Calculated properties

formula, space group, functional, direct-transition absorption onset at α = 1 × 10⁴ cm⁻¹ [eV], computed absorption onset energy minus bandgap [eV], direct-transition absorption onset at α = 10 × 10⁴ cm⁻¹ [eV], α_dir(589 nm) [per μm], theoretical maximum power conversion efficiency of a 0.5 μm thick solar cell from direct absorption [%]
double perovskite Sr2CaTeO6, -, r2SCAN shifted to the HSE06 gap, 5.90, 0.51, 6.25, 0.00, 0.0
MgAlCrS4, Imma, r2SCAN shifted to the HSE06 gap, 3.07, 0.28, 3.41, 0.00, 3.5
BaBiO2(NO3), Cm, r2SCAN shifted to the HSE06 gap, 3.52, 0.16, 5.21, 0.00, 1.0
BaPbBr2F2, P4mm, r2SCAN shifted to the HSE06 gap, 4.40, 0.09, 5.16, 0.00, 0.0
Ce2SiO4Te, Pbcm, r2SCAN+U shifted to the HSE06 gap, 2.97, 0.05, 3.89, 0.00, 4.8
C17H11CoN3O4, Pc, r2SCAN+rVV10 shifted to the HSE06 gap, 3.32, 0.03, 4.07, 0.00, 1.9
Na5TlF6, C2/m, r2SCAN shifted to the HSE06 gap, 5.59, 0.16, 5.93, 0.00, 0.0
CaNiSiO4·H2O, Cc, r2SCAN+U shifted to the HSE06 gap, 4.74, 0.13, 5.22, 0.00, 0.0
Fr2AmO2F4, C2/m, r2SCAN shifted to the HSE06 gap, 5.03, 1.31, 5.35, 0.00, 0.0
Ba2SiO2S2, P21/m, r2SCAN shifted to the HSE06 gap, 4.95, 0.63, 5.63, 0.00, 0.0
SrLaMgTaO6, Pc, r2SCAN shifted to the HSE06 gap, 5.96, 0.13, 6.15, 0.00, 0.0
NH4CuPO4·H2O, Pmn21, r2SCAN+rVV10 shifted to the HSE06 gap, 3.22, 0.15, 3.26, 0.00, 2.6